Simulation summary

ZnMn<sub>6</sub>SiN<sub>2</sub> (space group P4/mmm) | DFT-r2SCAN (remark: doubtful) | formation energy: -0.33 eV/atom
SnHfO<sub>4</sub> (space group Cmmm), -1.5% isotropic strain within the (100) plane | DFT-r2SCAN | volume: 12.0 Å³/atom
ordered Hf<sub>0.5</sub>Zr<sub>0.5</sub>O<sub>2</sub> (space group Pc), La at the Hf position paired with Al at the Zr position, compositionally ordered alloy | DFT-r2SCAN | metastable transition level above valence band (-1/-2): 0.58 eV
monoclinic gallia | DFT-r2SCAN | r2SCAN gap without the coupling: 3.02 eV; vs measured: band gap 4.9 eV (direct)
Hg<sub>3</sub>Tl<sub>2</sub>S<sub>4</sub> (space group C2/c), T = 300 K | r²SCAN+rVV10 | lattice thermal conductivity: 0.52 W/(m K) | isotopically pure lattice thermal conductivity: 0.52 W/(m K) | lattice thermal conductivity in 100 nm grains: 0.45 W/(m K) | lattice thermal diffusivity: 0.33 mm²/s | isochoric heat capacity: 1.55 MJ/(m³ K) | heat capacity weighted anharmonic linewidth percent of frequency: 5.2
Co<sub>2</sub>La<sub>3</sub>Ge<sub>7</sub> (space group Cmmm) | DFT-r2SCAN | magnetisation: 0.056 T | spin polarisation at Fermi level: -18 %
ordered ZnZr<sub>0.5</sub>Ti<sub>0.5</sub>O<sub>3</sub> (space group R3) | HSE06+BSE | binding energy of the lowest direct exciton: 0.879 eV | energy of the lowest bright exciton: 4.290 eV | refractive index at 589 nm with excitons: 2.246
Ni<sub>3</sub>CoGe<sub>4</sub> (space group Pm) | DFT-r2SCAN | field gradient Vzz (Co): -1.02 ×10²¹ V/m² | field gradient's asymmetry (Co): 0.73 | quadrupole coupling size (Co): 10.4 MHz | highest NQR line (Co): 2.09 MHz